Computed values

We ran r²SCAN on amorphous Ta<sub>65</sub>Ir<sub>21</sub>Si<sub>14</sub> (at.%) (remark: a learned potential made the glass) and found that its density of states at the Fermi level is 0.63 per eV per atom and its γ<sub>band</sub> is 1.8 ×10⁻⁴ k_B/K per atom. When amorphous W<sub>67</sub>Ni<sub>33</sub> (at.%) is calculated with r²SCAN (remark: a learned potential made the glass; some cells are partly ordered), the density of states at the Fermi level is 0.77 per eV per atom and the γ<sub>band</sub> is 2.2 ×10⁻⁴ k_B/K per atom. When Ce3Th3O11 (space group Pm) is calculated with r²SCAN+U, the density of states at the Fermi level is 0.59 per eV per atom, the band-structure Sommerfeld coefficient γ<sub>band</sub> is 23.8 mJ/(mol K²), the theoretical density is 8.25 g cm⁻³ and the density of states at the Fermi energy including spin-orbit interaction is 0.59 per eV per atom. When amorphous Ni<sub>66</sub>Si<sub>34</sub> (at.%) is calculated with r²SCAN (remark: a learned potential made the glass), the density of states at the Fermi level is 0.44 per eV per atom and the γ<sub>band</sub> is 1.2 ×10⁻⁴ k_B/K per atom. When amorphous W<sub>51</sub>Y<sub>20</sub>Al<sub>17</sub>Ta<sub>12</sub> (at.%) is calculated with r²SCAN (remark: a learned potential made the glass; some cells are partly ordered), the density of states at the Fermi level is 0.71 per eV per atom and the γ<sub>band</sub> is 2.0 ×10⁻⁴ k_B/K per atom. When amorphous Mo<sub>72</sub>Ti<sub>16</sub>Si<sub>12</sub> (at.%) is calculated with r²SCAN (remark: a learned potential made the glass), the density of states at the Fermi level is 0.78 per eV per atom and the γ<sub>band</sub> is 2.2 ×10⁻⁴ k_B/K per atom. We ran r²SCAN on amorphous Zr<sub>80</sub>N<sub>20</sub> (remark: a learned potential made the glass) and found that its density of states at the Fermi level is 0.81 per eV per atom and its γ<sub>band</sub> is 2.3 ×10⁻⁴ k_B/K per atom. We ran r²SCAN on amorphous Al88Y6.4Ni5.6 (remark: a learned potential made the glass) and found that its density of states at the Fermi level is 0.38 per eV per atom and its γ<sub>band</sub> is 1.07 ×10⁻⁴ k_B/K per atom. We ran r²SCAN+U on Eu<sub>2</sub>Mo<sub>2</sub>O<sub>7</sub> (space group R-3m) and found that its density of states at the Fermi level is 0.69 per eV per atom, its band-structure Sommerfeld coefficient γ<sub>band</sub> is 17.8 mJ/(mol K²) and its theoretical density is 7.11 g cm⁻³. We ran r²SCAN+rVV10 on Dy6FeTe2 (space group P-62m) and found that its density of states at the Fermi level is 0.72 per eV per atom, its band-structure Sommerfeld coefficient γ<sub>band</sub> is 15.21 mJ/(mol K²), its theoretical density is 9.06 g cm⁻³, its total magnetic moment without the 4f contribution is 0.88 μB per formula unit and its SOC-corrected formation energy is -0.715 eV atom⁻¹. We ran r²SCAN on amorphous Mo<sub>31</sub>W<sub>19</sub>Ti<sub>10</sub>B<sub>40</sub> (at.%) (remark: a learned potential made the glass) and found that its density of states at the Fermi level is 0.44 per eV per atom and its γ<sub>band</sub> is 1.2 ×10⁻⁴ k_B/K per atom. When amorphous Zr<sub>56</sub>Ir<sub>14</sub>Si<sub>5</sub>B<sub>25</sub> (at.%) is calculated with r²SCAN (remark: a learned potential made the glass), the density of states at the Fermi level is 0.63 per eV per atom and the γ<sub>band</sub> is 1.8 ×10⁻⁴ k_B/K per atom. We ran r²SCAN on amorphous Ni<sub>55</sub>Ta<sub>20</sub>Al<sub>10</sub>Si<sub>15</sub> (at.%) (remark: a learned potential made the glass) and found that its density of states at the Fermi level is 0.57 per eV per atom and its γ<sub>band</sub> is 1.6 ×10⁻⁴ k_B/K per atom. When amorphous Ni50B38Ta12 is calculated with r²SCAN (remark: a learned potential made the glass), the density of states at the Fermi level is 0.48 per eV per atom and the γ<sub>band</sub> is 1.3 ×10⁻⁴ k_B/K per atom. When amorphous Ti30Mg28Zr23N19 is calculated with r²SCAN (remark: a learned potential made the glass; some cells are partly ordered), the density of states at the Fermi level is 0.71 per eV per atom and the γ<sub>band</sub> is 2.0 ×10⁻⁴ k_B/K per atom. We ran r²SCAN on Sm3Co2Ge3 (space group Cmcm) and found that its density of states at the Fermi level is 0.33 per eV per atom, its band-structure Sommerfeld coefficient γ<sub>band</sub> is 6.24 mJ/(mol K²), its theoretical density is 8.12 g cm⁻³ and its total magnetic moment without the 4f contribution is 0.00 μB per formula unit.